Simulation summary

Crystal; Symmetry; Theory; Result
2H-WTe2; -; rev-vdW-DF2; conventional cell volume (6 atoms) 152.8 Å³
Cu2Al3; P-3m1; MACE-MPA-0 (machine-learned potential); "conventional cell volume 74.16 Å³; number of atoms in the cell 5"
B2TeO6; P-3; r2SCAN; "conventional cell volume 98.82 Å³; number of atoms in the cell 9"
GeSi3; Pmc21; LDA; "conventional cell volume 160.4 Å³; number of formula units Z 2"
ordered Hg0.25Mg0.75S0.75Se0.25; R3m; MACE-MPA-0 (machine-learned potential); "conventional cell volume (hexagonal axes) 603.3 Å³; number of atoms in the cell 24; volume per atom 25.14 Å³"
ScInGaN3; P3m1; PBEsol; conventional cell volume (Z = 1) 66.39 Å³
C16H14N2OS; P21; r2SCAN+rVV10; "conventional cell volume 665.7 Å³; number of atoms in the cell 68"
PbSnNCl; R3m; PBE+D3(BJ); conventional cell volume (hexagonal axes, 12 atoms) 263.7 Å³